Calculations on Rb2HfBr2F4 (I4/mmm, #139) with r2SCAN+rVV10 yield an in-plane (ab) electron effective mass of 25 mₑ and an electron effective mass me* along the c direction of 2.5 mₑ.
With r2SCAN+U, we obtain for La2NiSnO6 (P21/c) an effective electron mass at 3° to the ab-plane normal of 1.6 mₑ, a me* along b of 3.1 mₑ and an electron effective mass along a direction 3° from [100] of 3.3 mₑ.
With r2SCAN, we obtain for Li4VTe3O12 (P2, #3) an effective electron mass at 5° to the ab-plane normal of 4.5 mₑ and an electron effective mass along a direction 5° from [100] of 31 mₑ.
With r2SCAN+rVV10, we obtain for Sr3AsN (Imma, #74) a me* along a of 0.37 mₑ, an electron effective mass me* along the c direction of 0.38 mₑ and a me* along b of 0.55 mₑ.
Calculations on TlAgScBr6 (C2) with r2SCAN+rVV10 yield a me* (11° from a*) of 1.9 mₑ, a me* along b of 7.2 mₑ and a me* (11° from [001]) of 8.2 mₑ.
Calculations on La2GeAt2 (P-3m1) with r2SCAN+rVV10 yield an in-plane (ab) electron effective mass of 0.31 mₑ and an electron effective mass me* along the c direction of 1.4 mₑ.
With r2SCAN+rVV10, we obtain for C28H24O4S4 (P-1) an electron effective mass along a direction 21° from [10−1] of 3.4 mₑ, an electron effective mass along a direction 12° from [1−11] of 6.9 mₑ and a me* at 16° from b of 13 mₑ.
Calculations on K3LuSi2O7 (P63/mmc, #194) with r2SCAN yield an in-plane (ab) electron effective mass of 0.64 mₑ and an electron effective mass me* along the c direction of 0.56 mₑ.